DFT results

| crystal | space group | theory | relative contribution of polar optical phonons to hole scattering in the pure crystal at 300 K [%] | thermoelectric power factor (PF) anisotropy ratio, best/worst axis, with hole doping optimized for the best axis (AMSET, T = 300 K) | p-type PF_max (AMSET, best axis, 300 K) [μW/(cm K²)] | AMSET electrical conductivity at 300 K for a hole concentration of 10¹⁹ cm⁻³ [S/cm] | hole mobility at p = 10¹⁹ cm⁻³ and 300 K (AMSET) [cm2/V·s] |
|---|---|---|---|---|---|---|---|
| Cu2ZnSiSe2S2 | C2 | AMSET without the carriers' screening of phonons (r2SCAN's bands fitted to HSE06's, with spin-orbit coupling) | 98 | 1.1 | 9.5 | 46 | 29 |